Simulation summary

We ran r²SCAN on Hf2ZrSnO8 (I-42m) and found that its conventional cell volume is 270.7 Å³, its number of formula units Z is 2 and its volume per atom is 11.28 Å³.

We ran PBEsol on Ag2Pd3Sb (P2/m) and found that its unit cell volume (Z = 1) is 97.38 Å³.

We ran MACE-MPA-0 (machine-learned potential) on delafossite YCuO2 (R-3m) and found that its volume of the conventional unit cell (hexagonal axes, 12 atoms) is 191.0 Å³ and its volume per atom is 15.91 Å³.

When AlGa3La (I4mm) is calculated with OFR2, the unit cell volume (Z = 2) is 202.1 Å³.

When S3SeSn2 (C2/m) is calculated with rev-vdW-DF2, the unit cell volume is 575.2 Å³, the number of atoms in the cell is 24 and the volume per atom is 23.97 Å³.

We ran PBE on Ge2O8SiZr (Pmmm) and found that its volume of the unit cell is 123.0 Å³ and its number of atoms in the cell is 12.

When Ga3In2P5 (Cm) is calculated with PBEsol, the conventional cell volume is 441.7 Å³, the number of formula units Z is 2 and the volume per atom is 22.09 Å³.

We ran r2SCAN+rVV10 on Cs3Se4V (Pnma) and found that its unit cell volume (Z = 4) is 1183 Å³.

When Cd2SSe (P4/mmm) is calculated with PET-OMAD-S (machine-learned potential), the cell volume V is 84.33 Å³, the number of atoms in the cell is 4 and the volume per atom is 21.08 Å³.

When AlCu2Sn3 (Fmm2) is calculated with r²SCAN, the unit cell volume (Z = 4) is 458.0 Å³.

We ran r²SCAN on Cu13Zn3 (P-6m2) and found that its unit cell volume is 188.5 Å³ and its number of atoms in the cell is 16.

We ran r²SCAN on FeMn2MoO6 (R3) (remark: doubtful: the run may have ended in a false, metastable or unconverged electronic or spin state) and found that its cell volume V (hexagonal axes) is 313.7 Å³ and its number of atoms in the cell is 30.

We ran EAM (force field) on Cu2Mg8NiPd5 (P2/m) and found that its unit cell volume (16 atoms) is 283.0 Å³.

We ran r²SCAN on Ba2IrMgO6 (Fm-3m) and found that its unit cell volume is 527.6 Å³ and its number of formula units Z is 4.

We ran r2SCAN+rVV10 on CsAc2CuTeSe3 (Cmcm) and found that its cell volume is 1086 Å³, its number of formula units Z is 4 and its volume per atom is 33.94 Å³.

We ran r²SCAN on BFMg2O3 (Pnma) and found that its volume of the unit cell (28 atoms) is 269.6 Å³ and its volume per atom is 9.630 Å³.